Computed values

At the DFT-LDA level, CoNi2Sn (P4/mmm) (remark: another spin order may be lower) shows a magnetic moment per formula unit of 0.87 μB.
At the DFT (PBEsol) level, FeMn₂Co₃Pt₄ (Amm2, no. 38) (remark: another spin order may be lower) shows a magnetic moment per formula unit of 15.66 μB.
At the DFT (r2SCAN) level, HfGeSi (Cmcm, no. 63) shows a magnetic moment per formula unit of 0.00 μB.
At the DFT (r2SCAN) level, BaCu2GeSe4 (P3121) shows a magnetic moment per formula unit of 0.00 μB.
According to DFT (PBEsol), CrFe₂Te₄ (C2/m, no. 12) (remark: another spin order may be lower) has a magnetic moment per formula unit of 2.52 μB.
According to DFT (r2SCAN), Ca₁₂IrV₇O₃₂ (P1, no. 1) has a magnetic moment per formula unit of 0.00 μB.
According to HSE06+D3, Bi₂GeTe₄ (R-3m, no. 166) has a magnetic moment per formula unit of 0.00 μB.
At the r2SCAN+rVV10 level, Y2ScN3 (P-3m1) shows a magnetic moment per formula unit of 0.00 μB.
According to r2SCAN+rVV10, BaGdTe₂I (Pnma, no. 62) has a magnetic moment per formula unit of 0.00 μB.
According to DFT (r2SCAN), BaSrAgRuO₅ (Pmmm, no. 47) has a magnetic moment per formula unit of 0.00 μB.
According to WC, NiCu (P3m1, no. 156) has a magnetic moment per formula unit of 0.41 μB.
According to DFT (PBE), A15 Nb₃Pb has a magnetic moment per formula unit of 0.00 μB.
According to r2SCAN+rVV10, CuC₃N₇H₄ (P-1, no. 2) has a magnetic moment per formula unit of 0.00 μB.
According to AM05, Mn₂Mo₃Pt₂Ni₃ (P4/mmm, no. 123) (remark: another spin order may be lower) has a magnetic moment per formula unit of 7.49 μB.
At the DFT (r2SCAN) level, KV4Co3O12 (R-3) (remark: another spin order may be lower) shows a magnetic moment per formula unit of 12.0 μB.
At the r2SCAN+rVV10 level, beta-Y₂Si₂O₇ shows a magnetic moment per formula unit of 0.00 μB.